Calculated properties

Formula	Symmetry	Theory	Remark	Result
Cs3Rb3Au4I2	C2/m, No. 12	rev-vdW-DF2	-	volume of the conventional unit cell 1174 Å³; number of formula units Z 2
MgHgC4N4S4	I-4	OFR2	doubtful: it relaxed to a cell whose proportions differ from the given one's by over 8%	volume of the conventional unit cell 522.4 Å³; number of formula units Z 2
Cd2ZnS2Te	P3m1, No. 156	hybrid DFT (HSE06)	-	volume of the conventional unit cell (Z = 1) 159.7 Å³
TiNbO4	Cmmm	PET-OMat-S (machine-learned potential)	-	cell volume (12 atoms) 138.0 Å³
SiSeS	I212121, No. 24	DFT (PBEsol)	-	unit cell volume (12 atoms) 282.8 Å³; volume per atom 23.56 Å³
Cs2TaCl6	P-3m1, No. 164	MS-PBEl	-	volume of the unit cell (9 atoms) 317.9 Å³; volume per atom 35.32 Å³
MnPt3O8	R-3m	r2SCAN+rVV10	-	unit cell volume (hexagonal axes) 412.9 Å³; number of atoms in the cell 36
TaW3	Immm, No. 71	r2SCAN+SOC	-	unit cell volume 130.7 Å³; number of formula units Z 2
TiI2F2	R3, No. 146	r2SCAN+D4	-	unit cell volume (hexagonal axes) 1248 Å³; number of atoms in the cell 45; volume per atom 27.73 Å³
Nowotny–Juza LiCdP	-	vdW-DF2	-	cell volume 249.1 Å³; number of formula units Z 4
ordered In0.5Ga0.5Te	R-3m, No. 166	DFT (PBEsol)	-	unit-cell volume (hexagonal axes, 12 atoms) 321.7 Å³; volume per atom 26.81 Å³
BaCaZr2O6	P4/mmm, No. 123	DFT (r2SCAN)	-	unit cell volume (10 atoms) 143.7 Å³; volume per atom 14.37 Å³
Ta3Zn3N	Fd-3m	DFT (r2SCAN)	-	cell volume V (Z = 16) 1548 Å³
AgNiMoF6	R3, No. 146	r2SCAN+U	-	unit cell volume (hexagonal axes, 27 atoms) 375.8 Å³; volume per atom 13.92 Å³
Ru2RhPt	I4/mmm	SevenNet-l3i5 (machine-learned potential)	-	volume of the unit cell (Z = 2) 115.7 Å³; volume per atom 14.46 Å³
Al3B5N8	Cm, No. 8	PET-OMat-S (machine-learned potential)	-	unit-cell volume (32 atoms) 245.0 Å³
Ti4PtSe10	P-3m1, No. 164	r2SCAN+D3(BJ)	-	unit-cell volume 328.3 Å³; number of atoms in the cell 15; volume per atom 21.88 Å³
C4H5N3Se	P-1	rev-vdW-DF2	-	unit-cell volume 287.5 Å³; number of atoms in the cell 26
SrCa2Pd3Pt6	R-3m, No. 166	DFT (r2SCAN)	-	unit cell volume (hexagonal axes) 667.8 Å³; number of atoms in the cell 36
Ti5TaIn4	P4/mmm, No. 123	DFT (r2SCAN)	-	unit cell volume 190.0 Å³; number of atoms in the cell 10
AuGa	Pnma, No. 62	DFT (PBEsol)	-	unit cell volume (8 atoms) 139.0 Å³
CsCl-type RuSi	Pm-3m	PET-MAD-S 1.6 (machine-learned potential)	-	cell volume V (2 atoms) 24.75 Å³
matlockite-type BaFBr	-	DFT (PBEsol)	-	unit cell volume 149.1 Å³; number of formula units Z 2
FePdB	Ima2, No. 46	PET-OMat-S (machine-learned potential)	-	volume of the conventional unit cell (Z = 4) 127.8 Å³; volume per atom 10.65 Å³